Formula; Space group; Functional; Result
Sb; Pm-3m; DFT (PBEsol); "unit-cell volume 28.75 Å³; number of atoms in the cell 1"
Co2 Ni2 Ta1 Zr1; Imm2, No. 44; BEEF-vdW; "volume of the conventional unit cell 161.2 Å³; number of formula units Z 2"
Ge1 Si5; R32, No. 155; SevenNet-l3i5 (machine-learned potential); "cell volume V (hexagonal axes) 754.3 Å³; number of formula units Z 6"
MoVP; P-62m; MACE-MPA-0 (machine-learned potential); "conventional cell volume 119.5 Å³; number of atoms in the cell 9"
As1 Nb1 S5; P-1, No. 2; r2SCAN+rVV10; "unit-cell volume (28 atoms) 657.7 Å³; volume per atom 23.49 Å³"
B1 AlN; -; DFT-LDA; "conventional cell volume 64.87 Å³; number of formula units Z 4"
CePdAs2; P4/nmm; DFT (PBEsol); "unit-cell volume 154.5 Å³; number of atoms in the cell 8"
B3 Cr2; Cmcm, No. 63; DFT-LDA; "unit cell volume 149.4 Å³; number of formula units Z 4"
Cd1 Ga1 In1 O4; Cm, No. 8; MACE-MPA-0 (machine-learned potential); volume of the conventional unit cell (14 atoms) 186.3 Å³
3R-CaSi2; R-3m, No. 166; r2SCAN+rVV10; cell volume V (hexagonal axes, 9 atoms) 200.2 Å³
CsCl-type LiAu; Pm-3m, No. 221; MACE-MPA-0 (machine-learned potential); "unit cell volume (Z = 1) 30.77 Å³; volume per atom 15.38 Å³"
cubic perovskite CaTiO3; -; DFT (PBEsol); cell volume (Z = 1) 56.82 Å³
Ge1 Si7; I-42m, No. 121; r2SCAN meta-GGA; conventional cell volume (16 atoms) 326.4 Å³
C1 N4 Nb5; R-3m, No. 166; r2SCAN meta-GGA; "cell volume V (hexagonal axes) 326.1 Å³; number of atoms in the cell 30"
Fe2Mo; P63/mmc; EAM (force field); "unit cell volume 157.7 Å³; number of formula units Z 4; volume per atom 13.14 Å³"
Pd1 Rh1 V6; Pm-3, No. 200; SevenNet-0 (machine-learned potential); cell volume (8 atoms) 110.7 Å³
V2(OH)2C; C2/m; r2SCAN+D4; "unit cell volume (14 atoms) 113.4 Å³; volume per atom 8.100 Å³"
Np1 O4 Rb1; Amm2, No. 38; DFT (PBE); unit cell volume (Z = 2) 234.7 Å³
PtCo3Si4; R3; MACE-MPA-0 (machine-learned potential); "volume of the unit cell (hexagonal axes) 280.9 Å³; number of formula units Z 3"
As3 Ga2 In1; C2, No. 5; HSE06 hybrid DFT; conventional cell volume (Z = 4) 592.0 Å³
alpha-quartz SiO2; P3_121, No. 152; Vashishta (force field); unit cell volume (Z = 3) 113.2 Å³
Ni4GeP; Pnma; r2SCAN meta-GGA; "cell volume (24 atoms) 273.4 Å³; volume per atom 11.39 Å³"
Co3 Ge2 Pd1 Si2; Pm, No. 6; DFT (PBE); "unit cell volume (8 atoms) 106.6 Å³; volume per atom 13.32 Å³"
C2 Ir1 Pt1 Sr2; Pmmm, No. 47; HSE06 hybrid DFT; "volume of the conventional unit cell 119.2 Å³; number of formula units Z 1; volume per atom 19.87 Å³"